First-principles data

r2SCAN+rVV10 with HSE06 band edges predicts that a F-on-Se substitution (FSe) in InGeSe (space group R-3m, #166) (in the growth that favours it most) has a formation energy with Fermi level at valence band top (charge +1) of 0.64 eV and a formation energy with Fermi level at valence band top (charge -1) of 1.76 eV.